Computed values

| formula | space group | theory | result |
|---|---|---|---|
| Ca2Co2Ga3 | C2/m | r²SCAN | field gradient Vzz (Ca) -3.61 ×10²¹ V/m²; field gradient's asymmetry (Ca) 0.55; quadrupole coupling size (Ca) 3.56 MHz; highest NQR line (Ca) 0.739 MHz; field gradient Vzz (Co) 5.00 ×10²¹ V/m²; field gradient's asymmetry (Co) 0.90 |
| Al6OZr10 | P-31m | r²SCAN | field gradient Vzz (Al) 1.50 ×10²¹ V/m²; field gradient's asymmetry (Al) 0.21; quadrupole coupling size (Al) 5.32 MHz; highest NQR line (Al) 1.58 MHz; field gradient Vzz (O) 0.65 ×10²¹ V/m²; field gradient's asymmetry (O) 0.00 |
| Ti2AgN | R-3m | r²SCAN | field gradient Vzz (N) -0.24 ×10²¹ V/m²; field gradient's asymmetry (N) 0.00; quadrupole coupling size (N) 0.119 MHz; highest NQR line (N) 0.089 MHz |
| C4H12F3FeN2O4S | P-1 | r2SCAN+rVV10 | field gradient Vzz (S) 3.26 ×10²¹ V/m²; field gradient's asymmetry (S) 0.95; quadrupole coupling size (S) 5.47 MHz; highest NQR line (S) 3.12 MHz |
| Pt9Sn2Zn | P4/mmm | r²SCAN | field gradient Vzz (Zn) -0.15 ×10²¹ V/m²; field gradient's asymmetry (Zn) 0.00; quadrupole coupling size (Zn) 0.437 MHz; highest NQR line (Zn) 0.131 MHz; field gradient Vzz (Sn) 1.13 ×10²¹ V/m²; field gradient's asymmetry (Sn) 0.00 |
| NaNpS4U | Imma | r2SCAN+rVV10 | field gradient Vzz (Na) -0.061 ×10²¹ V/m²; field gradient's asymmetry (Na) 0.30; quadrupole coupling size (Na) 0.153 MHz; highest NQR line (Na) 0.078 MHz |
| AsCoO6Sb | P-31c | r2SCAN+U | field gradient Vzz (Co) 8.83 ×10²¹ V/m²; field gradient's asymmetry (Co) 0.00; quadrupole coupling size (Co) 89.7 MHz; highest NQR line (Co) 19.2 MHz; field gradient Vzz (Sb) 7.15 ×10²¹ V/m²; field gradient's asymmetry (Sb) 0.00 |
| CuSbS2 (copper antimony disulphide) | Pnma | r2SCAN+rVV10 | field gradient Vzz (Cu) -2.71 ×10²¹ V/m²; field gradient's asymmetry (Cu) 0.49; quadrupole coupling size (Cu) 14.4 MHz; highest NQR line (Cu) 7.49 MHz; field gradient Vzz (Sb) -13.3 ×10²¹ V/m²; field gradient's asymmetry (Sb) 0.36 |
| Pd2O2F3 | C2/c | r²SCAN | field gradient Vzz (O) -19.4 ×10²¹ V/m²; field gradient's asymmetry (O) 0.18; quadrupole coupling size (O) 12.0 MHz; highest NQR line (O) 3.57 MHz |
| Co4Fe3Mn | Im-3m | r²SCAN | field gradient Vzz (Mn) 0.00 ×10²¹ V/m²; field gradient Vzz (Fe) -0.93 ×10²¹ V/m²; field gradient's asymmetry (Fe) 0.00; field gradient Vzz (Co) -1.42 ×10²¹ V/m²; field gradient's asymmetry (Co) 0.00; quadrupole coupling size (Co) 14.4 MHz |
| HfNi3Zn9 | C2/m | r²SCAN | field gradient Vzz (Hf) 10.3 ×10²¹ V/m²; field gradient's asymmetry (Hf) 0.79; quadrupole coupling size (Hf) 840 MHz; highest NQR line (Hf) 168 MHz |
| Al4Cu2Hf3 | C2/m | r²SCAN | field gradient Vzz (Cu) 0.69 ×10²¹ V/m²; field gradient's asymmetry (Cu) 0.21; quadrupole coupling size (Cu) 3.69 MHz; highest NQR line (Cu) 1.86 MHz |